| formula | space group | theory | unit-cell volume [Å³] | number of atoms in the cell |
|---|---|---|---|---|
| trigonal S14Sb4W7 | P-3 | r2SCAN+rVV10 | 1092 | 50 |